Within PBEsol, AlFe6GaSi4 [I4/mmm, tetragonal] (+3% uniaxial strain along [001]) (remark: without LO-TO splitting) is found to have a highest zone-center phonon of 415 cm-1.
The (10-10) face of AgDySn [P63mc, hexagonal] (4.1 Å film) was studied in PBEsol, where its spin polarisation near the Fermi level equals -70.36 % and its largest spin moment on one atom equals 4.509 μB.
Within r²SCAN with HSE06 band edges, GaLu on ZrO2 (remark: a learned potential made the glass; doubtful) is found to have a hole barrier of 4.329 eV.
Within r²SCAN with HSE06 band edges, the oxygen self-interstitial (O_{i}) in O12Sc2Se4Sr [P-1, triclinic] (remark: further charges may be stable) is found to have a transition level above valence band (0/-2) of 3.17 eV and a transition level below conduction band (0/-2) of 2.46 eV.